Computed values

formula; symmetry; system; functional; remark; result
ZrV5O3; P31m; on the lattice of ZrAg5O3; vdW-DF2; -; total magnetic moment per atom 1.14 μB per atom
Ta2GeSi3; C2; -; r2SCAN+rVV10; doubtful: it includes the strain energy of another functional's geometry; formation energy -0.35 eV/atom